DFT results

| Crystal | Symmetry | Case | Functional | Remark | Vacuum work function [eV] |
|---|---|---|---|---|---|
| Y-Ru-Pd compound Y3RuPd2 | P4/mmm, No. 123 | (100) facet, terminated by RuPd2 over 3 Y | DFT (r2SCAN) | - | 4.4 |
| La-Au-In compound LaAu2In3 | C2/m, No. 12 | (111) facet | DFT (r2SCAN) | - | 3.7 |
| lanthanum nickel germanide (LaNiGe) | P4/nmm, No. 129 | (100) facet, 8.4-Å-thick slab | DFT (r2SCAN) | - | 2.8 |
| TaTiS2Se2 | - | sheet | hybrid DFT (HSE06) | doubtful | 6.0 |
| Mo-Fe compound Mo3Fe | Pm-3n, No. 223 | (100) facet | DFT (PBEsol) | - | 4.4 |
| Mg-Pt-In compound MgPtIn | F-43m, No. 216 | (110) facet, 11.1-Å-thick slab | DFT (r2SCAN) | - | 4.0 |
| Co3Ni3GeP2(30-32) | P-62m, No. 189 | nonmagnetic calculation | DFT-LDA | - | 5.0 |
| hafnium tantalum carbide (HfTaC2) | P4/mmm, No. 123 | (100) facet, terminated by half a plane of TaC over HfC | DFT (r2SCAN) | - | 3.8 |
| scandium rhenium carbide (ScRe2C2) | P-3m1, No. 164 | (10-10) facet | DFT (r2SCAN) | - | 3.8 |
| AgP2F12 | P-1, No. 2 | ultrathin sheet, thickness 1 layer | HSE06+D3(BJ) | - | 10.3 |
| Ta-Zn compound TaZn2 | P6_3/mmc, No. 194 | (0001) facet, terminated by Ta over Zn | DFT (r2SCAN) | - | 4.0 |
| calcium scandium rhodium arsenide (Ca2ScRh4As3) | P-4m2, No. 115 | (001) facet, terminated by As over 2 Rh | DFT (r2SCAN) | - | 4.5 |